Sn₂Ge₃Se₃Te₂ (R3m)
functional: DFT (PBEsol)
cell volume (hexagonal axes): 761.8 Å³
number of formula units Z: 3

Mo₂S₂SeTe (P3m1)
functional: DFT-LDA
unit-cell volume (6 atoms): 113.6 Å³

Ta₂V₃W (R-3m)
functional: PET-OMAD-S (machine-learned potential)
cell volume V (hexagonal axes, Z = 3): 273.8 Å³

Tl5Nb2S4Cl9 (Immm)
functional: r2SCAN+rVV10
unit cell volume (40 atoms): 1024 Å³

C₁₂H₃₀Cl₃CoN₆ (R-3)
functional: r2SCAN+rVV10
conventional cell volume (hexagonal axes): 1310 Å³
number of formula units Z: 3

Pb4Cd2Te5Se (C2/m)
functional: DFT (PBEsol)
unit cell volume (24 atoms): 732.4 Å³

Zn₂SSe (I-42d)
functional: N12
unit-cell volume: 332.6 Å³
number of atoms in the cell: 16

RbNaO₈I₂ (R-3m)
functional: SevenNet-l3i5+D3(BJ) (machine-learned potential)
cell volume (hexagonal axes, 36 atoms): 629.1 Å³

MgTiPd₂ (Fm-3m)
functional: DFT (PBE)
volume of the conventional unit cell (16 atoms): 256.2 Å³
volume per atom: 16.01 Å³

GeSi₃O₈ (P3)
functional: rigid-ion Morse (force field)
unit cell volume (12 atoms): 211.4 Å³

InO (I4/mmm)
functional: SCAN
volume of the unit cell: 144.5 Å³
number of atoms in the cell: 8

CaTh₃N₄ (Pm-3m)
functional: DFT (r2SCAN)
volume of the unit cell (8 atoms): 134.5 Å³
volume per atom: 16.81 Å³

HfTaSe2Te2 (C2/m)
functional: rVV10
volume of the unit cell: 644.9 Å³
number of atoms in the cell: 24

YbSiBr₆ (P-3)
functional: r2SCAN+rVV10
conventional cell volume: 2854 Å³
number of atoms in the cell: 80

Cs₂SnCl₄IBr (I4mm)
functional: PBEsol+D3(BJ)-ATM
volume of the unit cell: 564.9 Å³
number of formula units Z: 2
volume per atom: 31.38 Å³

Al₅InN₆ (C2/m)
functional: DFT (PBEsol)
volume of the conventional unit cell: 218.3 Å³
number of atoms in the cell: 24
volume per atom: 9.095 Å³